DFT results

Compound & Space group & Theory & Rh–Cu nearest-neighbor distance [Å] & Ba–Cu nearest-neighbor distance [Å] \\
\hline
BaRhCu & #187 & DFT-r2SCAN & 2.44 & 3.37 \\